Q: What does r2SCAN+U give for AgBiFe2O8 [No. 1]?
A: The mean atoms-in-molecules (AIM) basin volume for Ag is 16.4 Å^3, the mean atoms-in-molecules (AIM) basin volume for Bi is 18.2 Å^3, the mean atoms-in-molecules (AIM) basin volume for Fe is 7.5 Å^3 and the mean atoms-in-molecules (AIM) basin volume for O is 13.3 Å^3.

Task: estimate the r²SCAN result for AgO8P2Pd2 [No. 70].
Answer: mean atoms-in-molecules (AIM) basin volume for Ag 15.3 Å^3, mean atoms-in-molecules (AIM) basin volume for Pd 16.5 Å^3, mean atoms-in-molecules (AIM) basin volume for P 2.8 Å^3 and mean atoms-in-molecules (AIM) basin volume for O 12.5 Å^3

Q: What does r²SCAN give for TlSeO3 [P21/c]?
A: The mean atoms-in-molecules (AIM) basin volume for Tl is 22.0 Å^3, the mean atoms-in-molecules (AIM) basin volume for Se is 15.4 Å^3 and the mean atoms-in-molecules (AIM) basin volume for O is 15.0 Å^3.

Task: estimate the r²SCAN result for HfFeGe2 [P4/nmm].
Answer: mean atoms-in-molecules (AIM) basin volume for Hf 14.0 Å^3, mean atoms-in-molecules (AIM) basin volume for Fe 12.6 Å^3 and mean atoms-in-molecules (AIM) basin volume for Ge 19.2 Å^3

Task: estimate the r²SCAN result for MgMn2S4 [No. 141].
Answer: mean atoms-in-molecules (AIM) basin volume for Mg 6.5 Å^3, mean atoms-in-molecules (AIM) basin volume for Mn 10.3 Å^3 and mean atoms-in-molecules (AIM) basin volume for S 27.5 Å^3

Task: estimate the r²SCAN result for IrMgO6Y2 [No. 14].
Answer: mean atoms-in-molecules (AIM) basin volume for Y 12.0 Å^3, mean atoms-in-molecules (AIM) basin volume for Mg 4.4 Å^3, mean atoms-in-molecules (AIM) basin volume for Ir 12.0 Å^3 and mean atoms-in-molecules (AIM) basin volume for O 12.3 Å^3

Q: What does r2SCAN+U give for BrCs2F6W [No. 12]?
A: The mean atoms-in-molecules (AIM) basin volume for Cs is 37.5 Å^3, the mean atoms-in-molecules (AIM) basin volume for W is 9.4 Å^3, the mean atoms-in-molecules (AIM) basin volume for Br is 47.3 Å^3 and the mean atoms-in-molecules (AIM) basin volume for F is 16.6 Å^3.

Task: estimate the r2SCAN+rVV10 result for Cl6H8N2Nb [No. 225].
Answer: mean atoms-in-molecules (AIM) basin volume for N 15.0 Å^3, mean atoms-in-molecules (AIM) basin volume for H 2.9 Å^3, mean atoms-in-molecules (AIM) basin volume for Nb 11.9 Å^3 and mean atoms-in-molecules (AIM) basin volume for Cl 29.1 Å^3

Task: estimate the r2SCAN+U result for Ba4Co4La2O15Sr2 [No. 9].
Answer: mean atoms-in-molecules (AIM) basin volume for Ba 23.5 Å^3, mean atoms-in-molecules (AIM) basin volume for Sr 16.2 Å^3, mean atoms-in-molecules (AIM) basin volume for La 17.2 Å^3, mean atoms-in-molecules (AIM) basin volume for Co 9.3 Å^3 and mean atoms-in-molecules (AIM) basin volume for O 14.4 Å^3

Q: What does r²SCAN give for AsBBa2Pd6 [No. 166]?
A: The mean atoms-in-molecules (AIM) basin volume for Ba is 24.2 Å^3, the mean atoms-in-molecules (AIM) basin volume for Pd is 19.8 Å^3, the mean atoms-in-molecules (AIM) basin volume for B is 7.0 Å^3 and the mean atoms-in-molecules (AIM) basin volume for As is 21.2 Å^3.

Q: What does r²SCAN give for Y2Pd2Al [Immm]?
A: The mean atoms-in-molecules (AIM) basin volume for Y is 16.4 Å^3, the mean atoms-in-molecules (AIM) basin volume for Pd is 27.2 Å^3 and the mean atoms-in-molecules (AIM) basin volume for Al is 17.3 Å^3.

Q: What does r2SCAN+rVV10 give for NiPSr2 [No. 160]?
A: The mean atoms-in-molecules (AIM) basin volume for Sr is 33.9 Å^3, the mean atoms-in-molecules (AIM) basin volume for Ni is 18.6 Å^3 and the mean atoms-in-molecules (AIM) basin volume for P is 25.5 Å^3.

Task: estimate the r²SCAN result for AlAu6Pd2 [No. 12].
Answer: mean atoms-in-molecules (AIM) basin volume for Pd 17.1 Å^3, mean atoms-in-molecules (AIM) basin volume for Au 18.2 Å^3 and mean atoms-in-molecules (AIM) basin volume for Al 5.7 Å^3

Q: What does r²SCAN give for Ca2NTl2 [No. 164]?
A: The mean atoms-in-molecules (AIM) basin volume for Ca is 14.3 Å^3, the mean atoms-in-molecules (AIM) basin volume for Tl is 34.5 Å^3 and the mean atoms-in-molecules (AIM) basin volume for N is 20.5 Å^3.

Q: What does r²SCAN give for O7SbTb3 [No. 63]?
A: The mean atoms-in-molecules (AIM) basin volume for Tb is 13.8 Å^3, the mean atoms-in-molecules (AIM) basin volume for Sb is 9.0 Å^3 and the mean atoms-in-molecules (AIM) basin volume for O is 13.8 Å^3.

Q: What does r²SCAN give for Bi4CaO9 [No. 13]?
A: The mean atoms-in-molecules (AIM) basin volume for Ca is 11.8 Å^3, the mean atoms-in-molecules (AIM) basin volume for Bi is 16.1 Å^3 and the mean atoms-in-molecules (AIM) basin volume for O is 14.4 Å^3.